r²SCAN gives YbCdPb (P-62m) a L* of 82, a redness (a*) of 1, a b* of -1 and a C* (CIELAB color) of 2.

the study of doping limits (r2SCAN, against HSE06's band edges) gives stannite Cu₂CdSiTe₄ an E_CBM − E_pin for n-type doping of 0.67 eV and a p-type doping limit above the VBM of -0.05 eV.

r²SCAN predicts that VMnIr₂ (P4/mmm, #123) (remark: metallic, and in good metals electrons carry most of the heat) has a Pugh's ratio B/G of 1.78, a longitudinal wave speed cL of 5.29 km s⁻¹, a S-wave velocity VS of 3.00 km s⁻¹, an average sound speed v_avg of 3.33 km s⁻¹, a TD of 416 K and a glass limit of κ_lat of 1.1 W/m-K.

r2SCAN with HSE06 band edges gives a Mg-on-Ga antisite in MgGa₂SiN₄ (I4̄2m, #121) (growth conditions most conducive to defect formation) (remark: further charges may be stable) a formation energy at the VBM for charge state 0 of 1.99 eV and a formation energy at the VBM for charge state -1 of 2.77 eV.